| compound | space group | functional | remark | formation energy [eV/atom] |
|---|---|---|---|---|
| TiMo3C2N2 | P-3m1 | r2SCAN | - | -0.51 |
| rhombohedral Hg<sub>7</sub>Se<sub>5</sub>Te<sub>2</sub> | R3m, no. 160 | PBEsol | - | -0.17 |
| cubic Mg<sub>3</sub>Ni<sub>2</sub>Sn | Fd-3m, no. 227 | r2SCAN+rVV10 | - | -0.22 |
| Cd2GeSiAs4 | I-4 | HSE06 | - | -0.18 |
| trigonal NaNpOsO<sub>6</sub> | P-31c, no. 163 | r2SCAN | - | -2.09 |
| rhombohedral Sc<sub>3</sub>FeCo<sub>8</sub> | R3m, no. 160 | r2SCAN | - | -0.20 |
| monoclinic InZr<sub>5</sub>S<sub>8</sub> | C2/m, no. 12 | r2SCAN | - | -1.66 |
| triclinic C<sub>24</sub>H<sub>40</sub>N<sub>2</sub>O<sub>4</sub> | P-1, no. 2 | r2SCAN+rVV10 | - | -0.26 |
| cubic Ra<sub>2</sub>MgPuO<sub>6</sub> | Fm-3m, no. 225 | r2SCAN | - | -2.96 |
| tetragonal Ag<sub>4</sub>Ge | I4/m, no. 87 | r2SCAN | - | 0.11 |
| rhombohedral Zn<sub>3</sub>InGaS<sub>6</sub> | R3m, no. 160 | r2SCAN+D3(BJ) | doubtful: the cells may differ in a second way, such as a distortion that only some of them made, so their differences needn't come from the stated change | -0.89 |
| hexagonal HfZr<sub>3</sub>Nb<sub>2</sub>N<sub>6</sub> | P-6m2, no. 187 | SCAN+rVV10 | - | -1.78 |
| orthorhombic MgZnSc<sub>3</sub>SbS<sub>8</sub> | Pmm2, no. 25 | HSE06 | - | -1.54 |
| cubic SrCa<sub>3</sub>Ni | Pm-3m, no. 221 | r2SCAN | - | -0.01 |
| tetragonal LaNi<sub>4</sub>Si<sub>2</sub> | I4/mcm, no. 140 | r2SCAN | - | -0.57 |
| BiNbO4 | I41/a | r2SCAN | - | -2.28 |
| orthorhombic BaRu<sub>2</sub>Si<sub>2</sub> | Fddd, no. 70 | r2SCAN | - | -0.72 |
| triclinic C<sub>15</sub>H<sub>16</sub>ClCuN<sub>3</sub>O<sub>2</sub> | P-1, no. 2 | r2SCAN+rVV10 | - | -0.15 |
| orthorhombic TaFeP | Pnma, no. 62 | r2SCAN | - | -0.73 |
| orthorhombic Cd<sub>2</sub>HgZnS<sub>4</sub> | Pmm2, no. 25 | r2SCAN | - | -0.71 |
| orthorhombic Cs<sub>2</sub>Li<sub>2</sub>HfS<sub>4</sub> | C222, no. 21 | PBEsol | - | -1.45 |
| orthorhombic RhAl<sub>2</sub> | Cmcm, no. 63 | BEEF-vdW | - | -0.75 |
| tetragonal Tb<sub>2</sub>O(SeO<sub>3</sub>)<sub>2</sub> | P4<sub>2</sub>/ncm, no. 138 | r2SCAN | - | -2.35 |
| tetragonal LiMg<sub>2</sub>AlSe<sub>4</sub> | I-4, no. 82 | PBEsol | - | -1.13 |